Calculated properties

[r2SCAN] MnAl3 (P42/mnm): conventional cell volume = 260.0 Å³, number of formula units Z = 4